Q: What does HSE06 + spin-orbit coupling give for p-type transport in Cu2BaP4 (Fddd)?
A: The maximum power factor per unit relaxation time (PF/τ) at 300 K is 5.4 ×10¹⁰ W/(m K² s), the maximum power factor per unit relaxation time (PF/τ) at 600 K is 14 ×10¹⁰ W/(m K² s) and the maximum power factor per unit relaxation time (PF/τ) at 900 K is 23 ×10¹⁰ W/(m K² s).

Task: estimate the r²SCAN + spin-orbit coupling result for p-type transport in ZnCu2SiTe2Se2 (C2) (remark: The undoped crystal's own electrons and holes change the coefficient by 10 μV/K or more up to 10¹⁸ per cm³ at 600 K and up to 10¹⁹ at 900 K, and the second set's often at heavier doping and lower temperature too. Those values, of which some even have their sign reversed, hang on the gap, and on giving electrons and holes the same relaxation time. r2SCAN usually makes a gap too narrow. HSE06 gives these bands a gap of 1.24 eV).
Answer: maximum power factor per unit relaxation time (PF/τ) at 300 K 10 ×10¹⁰ W/(m K² s), maximum power factor per unit relaxation time (PF/τ) at 600 K 35 ×10¹⁰ W/(m K² s) and maximum power factor per unit relaxation time (PF/τ) at 900 K 60 ×10¹⁰ W/(m K² s)

Task: estimate the r²SCAN + spin-orbit coupling result for electron transport in SnY2Se4 (C2/m) (remark: The undoped crystal's own electrons and holes change the coefficient by 10 μV/K or more up to 10¹⁸ per cm³ at 900 K, and the second set's often at heavier doping and lower temperature too. Those values hang on the gap, and on giving electrons and holes the same relaxation time. r2SCAN usually makes a gap too narrow. HSE06 gives these bands a gap of 1.20 eV).
Answer: maximum power factor per unit relaxation time (PF/τ) at 300 K 16 ×10¹⁰ W/(m K² s), maximum power factor per unit relaxation time (PF/τ) at 600 K 38 ×10¹⁰ W/(m K² s) and maximum power factor per unit relaxation time (PF/τ) at 900 K 58 ×10¹⁰ W/(m K² s)

Task: estimate the HSE06 + spin-orbit coupling result for p-type transport in CdMgTe2 (Pmn2_1).
Answer: maximum power factor per unit relaxation time (PF/τ) at 300 K 5.9 ×10¹⁰ W/(m K² s), maximum power factor per unit relaxation time (PF/τ) at 600 K 17 ×10¹⁰ W/(m K² s) and maximum power factor per unit relaxation time (PF/τ) at 900 K 28 ×10¹⁰ W/(m K² s)